Formula; Space group; Method; Electron occupation of the 4d subshell per palladium atom; Normalized first moment of the occupied Pd 4d projected density of states about E_F [eV]; Electron occupation of the 4s subshell per germanium atom; Normalized first moment of the occupied Ge 4s projected density of states about E_F [eV]; Electron occupation of the 4p subshell per germanium atom; Normalized first moment of the occupied Ge 4p projected density of states about E_F [eV]
Pd8Ge2P; C2/m; r2SCAN; 9.3; -3.16; 1.4; -9.57; 2.7; -4.35